r2SCAN+U+rVV10 shifted to the HSE06 gap run on MnCa₂KCl₈ in P2/m, no. 10 finished: calculated E_onset − E_g = 0.09 eV, direct absorption onset at α = 10 μm⁻¹ = 3.04 eV, direct absorption coefficient at 589 nm = 0.00 per μm, photovoltaic efficiency limit of a 0.5 μm film from direct optical transitions = 16.7 %
r2SCAN+rVV10 shifted to the HSE06 gap run on NaLaUS4 in Imma finished: calculated E_onset − E_g = 0.00 eV, direct absorption onset at α = 10 μm⁻¹ = 2.44 eV, direct absorption coefficient at 589 nm = 0.00 per μm, photovoltaic efficiency limit of a 0.5 μm film from direct optical transitions = 15.1 %